Task: estimate the DFT-r2SCAN result for Sr2Pt2Si in C2/c.
Answer: elastic constant (C44) 27.6 GPa, elastic constant (C55) 44.0 GPa, elastic constant (C66) 37.4 GPa, elastic constant (C15) -8.4 GPa, elastic constant (C25) -0.8 GPa and elastic constant (C35) -14.3 GPa